Formula, Symmetry, Theory, Remark, Result
LiBe2AlS4, Pc, HSEsol, -, cell volume V (16 atoms) 262.4 Å³
tetragonal CdSnTe4Zn2, I-4, vdW-DF2, -, cell volume V 612.3 Å³; number of formula units Z 2
CdI2-type cobalt(II) iodide, -, r2SCAN+U+rVV10, -, cell volume V 93.84 Å³; number of atoms in the cell 3; volume per atom 31.28 Å³
tetragonal CHfN3Ti3, P4mm, DFT (r2SCAN), -, cell volume V 82.32 Å³; number of atoms in the cell 8; volume per atom 10.29 Å³
hexagonal AlHfSc, P63/mmc, DFT (PBE), -, cell volume V (6 atoms) 122.8 Å³
ZrCl4, P2/c, rVV10, -, cell volume V (Z = 2) 271.8 Å³
orthorhombic MnNiY, Pmma, DFT (r2SCAN), -, cell volume V (Z = 2) 104.3 Å³
monoclinic Al2Mo4NbPt, Pm, hybrid DFT (HSE06), -, cell volume V (Z = 1) 122.7 Å³
monoclinic GeNbPt, P21/m, PET-OMat-S (machine-learned potential), -, cell volume V 99.36 Å³; number of formula units Z 2
hexagonal As3CuZn4, P-6m2, MACE-MPA-0 (machine-learned potential), doubtful: it relaxed to a cell whose proportions differ from the given one's by over 8%, cell volume V 155.3 Å³; number of atoms in the cell 8
rhombohedral AuCa2N, R-3m, DFT (PBEsol), -, cell volume V (hexagonal axes) 234.6 Å³; number of formula units Z 3
FeCoPt, I4mm, DFT (PBEsol), -, cell volume V (6 atoms) 74.67 Å³
orthorhombic tritungsten carbide (W3C), Pnma, DFT (r2SCAN), -, cell volume V (16 atoms) 208.8 Å³; volume per atom 13.05 Å³
orthorhombic La4S3Se3, Pmc21, DFT (PBEsol), -, cell volume V 512.5 Å³; number of formula units Z 2
orthorhombic Bi3C2La7, Cmmm, r2SCAN+rVV10, -, cell volume V 694.1 Å³; number of formula units Z 2
Lu2AgCuS4, Pm, DFT (PBEsol), -, cell volume V (8 atoms) 160.2 Å³
hexagonal Cs2O13W3Y2, P63/mmc, DFT (r2SCAN), -, cell volume V 830.8 Å³; number of formula units Z 2; volume per atom 20.77 Å³
orthorhombic Hg3SeTe2, Imm2, PET-MAD-S 1.6 (machine-learned potential), -, cell volume V 402.7 Å³; number of atoms in the cell 12
trigonal BiBr6CsMg, P312, DFT (r2SCAN), -, cell volume V (9 atoms) 366.5 Å³; volume per atom 40.72 Å³
monoclinic cobalt diphosphide (CoP2), P21/c, DFT (LDA), -, cell volume V 148.8 Å³; number of atoms in the cell 12
ThRh3, Pm-3m, r2SCAN+SOC, -, cell volume V 69.02 Å³; number of formula units Z 1; volume per atom 17.25 Å³
orthorhombic Cl8CsLa2, Cmmm, r2SCAN+rVV10, -, cell volume V (Z = 2) 656.7 Å³; volume per atom 29.85 Å³
hexagonal NSnZr2, P63/mmc, MACE-MPA-0 (machine-learned potential), -, cell volume V 139.2 Å³; number of atoms in the cell 8
trigonal Br2GeLa2, P-3m1, DFT (LDA), -, cell volume V (Z = 1) 155.6 Å³
monoclinic AlGaTe3, Cc, r2SCAN+rVV10, -, cell volume V 628.6 Å³; number of atoms in the cell 20
monoclinic CGe5Si5Sn, Pm, PET-MAD-S 1.6 (machine-learned potential), -, cell volume V (12 atoms) 242.9 Å³
monoclinic Si4TiWZr2, Pm, DFT (r2SCAN), -, cell volume V (Z = 1) 127.4 Å³
Ca2Cu2OI5, C2/m, r2SCAN+rVV10, -, cell volume V (40 atoms) 1198 Å³
TaNbAl, I4mm, PET-OMat-S (machine-learned potential), -, cell volume V (Z = 2) 105.6 Å³; volume per atom 17.60 Å³
CeFeGa2, Cmcm, DFT (r2SCAN), -, cell volume V (Z = 4) 287.5 Å³
trigonal HfSeTe, P3m1, DFT (LDA), -, cell volume V 76.67 Å³; number of formula units Z 1
NiHf2S4, C2/m, DFT (r2SCAN), -, cell volume V 252.0 Å³; number of formula units Z 2; volume per atom 18.00 Å³